{"formula": "orthorhombic YAlSeS2", "sg": "No. 62", "xc": "Meep, on r2SCAN+rVV10 with the gap of HSE06", "flat-lens zone efficiency η under 532 nm illumination [%]": 80}